Simulation summary

Q: What does DFT-r2SCAN give for Li₃AgCl₄ [Pmn2₁]?
A: The electronic band gap at the r2SCAN level without SOC is 4.15 eV.

Q: What does r2SCAN+rVV10 give for Pt₂GaSe₃ [P3̄m1]?
A: The plasma frequency ω_p is 2.43 eV, the root-mean-square Fermi velocity is 4.49 ×10⁵ m/s, the ρ_0λ product is 42.0 ×10⁻¹⁶ Ω m², the smallest principal plasma frequency is 2.15 eV, the maximum plasma frequency is 2.56 eV and the product of resistivity and electron mean free path along the most favourable axis is 39.8 ×10⁻¹⁶ Ω m².

Q: What does SevenNet-l3i5 (machine-learned potential) give for SrNiCuSi [R3m]?
A: The frequency of the lowest Γ-point optical mode (negative values denote imaginary frequencies) is 78.17 cm⁻¹.

Task: estimate the MACE-MPA-0 (machine-learned potential) result for Sr₂Mo₄SiGe₃C₂ [I4mm].
Answer: atomic volume 17 Å3/atom

Task: estimate the r2SCAN+rVV10 result for Ba₃Ti₃O₆(BO₃)₂ [P6̄2m].
Answer: computed Kane energy E_P of the lowest direct interband transition 0.75 eV

Q: What does r2SCAN+rVV10 give for C₁₁H₅AuCl₂F₅N [P1̄]?
A: The computed direct band gap with SOC is 2.42 eV.

Q: What does DFT-r2SCAN give for Y₃CuSi₃ [C2/m]?
A: The resistivity–mean free path product along the worst axis is 77.9 ×10⁻¹⁶ Ω m².

Q: What does DFT-HSE06 give for a neutral vacant titanium site in CoTi₂Si₂ [P4/mbm] (supercell of 30 atoms)?
A: The DOS near E_F (about ±0.4 eV) is 0.304 states/eV per atom.

Task: estimate the DFT-r2SCAN result for cubic BaBiO3 [Fm-3m].
Answer: shear modulus 60.8 GPa, E 156 GPa, Poisson's ratio 0.29, mass density 7.84 g/cm3, bulk modulus B 121 GPa and universal anisotropy factor A_U 0.50
In the lab, BaBiO3 (C2/m) shows a bulk modulus of 157 GPa (high-pressure X-ray diffraction). In the lab, BaBiO3 (orthorhombic) shows a density of 7.88 g/cm³.

Task: estimate the r2SCAN+rVV10 result for amorphous As46Se34S20 (remark: a learned potential made the glass).
Answer: ρ 4.035 g/cm3, E 16.3 GPa, ⟨CN⟩ 2.47, mean bond length ⟨d⟩ 2.389 angstrom and formation energy E_f -0.0308 eV atom⁻¹

Task: estimate the r2SCANh result for Ca₁₅Zn₄GeO₂₀ [P1].
Answer: atomic volume 13 Å3/atom

Q: What does r2SCAN+rVV10 give for C₃₂H₂₈Ag₂F₂N₂O₄ [P1̄]?
A: The main component V_zz of the EFG tensor at Ag is 14.5 ×10²¹ V/m², the EFG asymmetry parameter η at the Ag site is 0.55, the main component V_zz of the EFG tensor at N is -7.55 ×10²¹ V/m², the EFG asymmetry parameter η at the N site is 0.29, the magnitude of the N quadrupole coupling constant is 3.73 MHz and the N NQR frequency ν_NQR (highest line) is 3.07 MHz.

Q: What does DFT-r2SCAN give for CaCu₄Sb₂ [R3̄m]?
A: The Ca 3d contribution to N(E_F) in states per eV per Ca atom is 0.37, the Cu 3d contribution to N(E_F) in states per eV per Cu atom is 0.074, the Sb 5s contribution to N(E_F) in states per eV per Sb atom is 0.012 and the Sb 5p contribution to N(E_F) in states per eV per Sb atom is 0.30.

Q: What does DFT-r2SCAN give for Fe2Rh3Si [Cmmm]?
A: The magnetisation μ_0M is 1.21 T and the spin polarization at E_F is -51 %.

Q: What does DFT-r2SCAN give for Ni₅ZnGa₂ [I4/mmm]?
A: The reflectance (λ = 450 nm) is 48 %, the reflectance (λ = 550 nm) is 55 %, the reflectance (λ = 633 nm) is 59 % and the reflectance (λ = 650 nm) is 60 %.

Task: estimate the PBEsol+D3(BJ) result for SrCa₃Au₄As₄ [C2/m] (remark: doubtful: it includes the strain energy of another functional's geometry).
Answer: mixing energy relative to SrAuAs and CaAuAs in the P63/mmc structure 3.745 meV/atom

Q: What does DFT-r2SCAN give for rhombohedral SmOF?
A: The atomic volume is 14 Å3/atom.

Task: estimate the DFT-r2SCAN result for Ba2Au3Ga4Al [P-4m2].
Answer: number of 4p electrons per gallium atom in filled states 2.5, gallium 4p band centre (filled states only, Fermi level at zero) -2.77 eV, number of 3p electrons per aluminum atom in filled states 2.2 and aluminum 3p band centre (filled states only, Fermi level at zero) -3.33 eV

Q: What does DFT-r2SCAN give for VCrPt₂ [P4/mmm]?
A: The V magnetic moment is -1.61 μB and the Cr magnetic moment is 2.88 μB.

Task: estimate the PBEsol with spin–orbit coupling result for SrAuIn₃ [I4mm].
Answer: SC gap 0.037 meV, London magnetic penetration depth 43 nm, superconducting coherence length 3400 nm, Sommerfeld constant γ including the electron-phonon factor (1 + λ) 6.7 mJ/(K² mol of formula units), N(E_F) for both spins 0.40 per eV per atom and plasma energy ħω_p 5.5 eV

Task: estimate the MS-PBEl result for the (001) LiScSi₂O₆ pyroxene surface [C2/c] (thickness t = 7.5 Å) (remark: doubtful: it includes the strain energy of another functional's geometry).
Answer: E_surf 1.3 J/m^2

Q: What does DFT-r2SCAN give for Mg₇Zn₂In₂ [C2/m]?
A: The spectral width of the indefinite-permittivity range is 0.00 eV and the average interband ε₂ between 800 and 2500 nm is 86.

Task: estimate the DFT-r2SCAN result for Sr₃LaAl₈ [R3m].
Answer: resistivity–mean free path product along the worst axis 22.8 ×10⁻¹⁶ Ω m²

Task: estimate the DFT-r2SCAN result for Y₂Sc₂Ge₂C [I4/mmm].
Answer: optical absorption per unit volume of a small spherical particle in water between 400 and 700 nm 16 μm²/μm³ and optical absorption per unit volume of a small spherical particle in water between 700 and 1350 nm 4.3 μm²/μm³

Task: estimate the DFT-HSE06 result for Mg3ZnSb8 [C222].
Answer: computed minimum direct band gap 1.21 eV

Q: What does DFT-r2SCAN give for Ti₃InCN [P3̄m1]?
A: The absorptive part of the interband relative permittivity at 0.5 eV is 68, the absorptive part of the interband relative permittivity at 0.75 eV is 44, the absorptive part of the interband relative permittivity at 1 eV is 37, the absorptive part of the interband relative permittivity at 1.25 eV is 30, the absorptive part of the interband relative permittivity at 1.5 eV is 24 and the absorptive part of the interband relative permittivity at 2 eV is 21.

Q: What does r2SCAN+rVV10 give for amorphous silicon yttrium oxynitride (Y/(Si+Y) = 0.28, N/(N+O) = 0.52) (remark: a learned potential made the glass)?
A: The specific heat capacity in the harmonic approximation at 100 K is 0.193 kJ/(kg K), the specific heat capacity in the harmonic approximation at 150 K is 0.314 kJ/(kg K), the specific heat capacity in the harmonic approximation at 200 K is 0.417 kJ/(kg K), the specific heat capacity in the harmonic approximation at 250 K is 0.503 kJ/(kg K), the specific heat capacity in the harmonic approximation at 300 K is 0.573 kJ/(kg K) and the specific heat capacity in the harmonic approximation at 400 K is 0.676 kJ/(kg K).

Q: What does DFT-r2SCAN give for TiMnPtAl [F4̄3m]?
A: The d_NN(Mn–Al) is 2.60 angstrom, the d_NN(Ti–Mn) is 2.60 angstrom and the d_NN(Ti–Pt) is 2.60 angstrom.

Q: What does DFT-HSE06 give for Ag₂CaSnCl₆ [R3]?
A: The computed lowest direct bandgap is 4.545 eV and the harmonic mean of the directional hole effective masses is 2.312 mₑ.

Task: estimate the r2SCAN+rVV10 with HSE06 band edges result for cubic GaP(110) grown on tetragonal ZnGeAs₂(110) (remark: not checked against measurements).
Answer: VBO (GaP − ZnGeAs₂) -0.63 eV and CBO (GaP − ZnGeAs₂) 0.56 eV

Q: What does HISS give for AlSeH [P1] (on the lattice of GaSeH)?
A: The computed energy band gap is 2.7 eV.

Task: estimate the r2SCAN+rVV10 result for BaAgAs [P6̄m2].
Answer: onset of interband transitions 0.72 eV, solar absorptivity of the opaque material 61 %, VLT (10 nm film) 23 %, spectral width of the indefinite-permittivity range 0.00 eV and average interband ε₂ between 800 and 2500 nm 2.5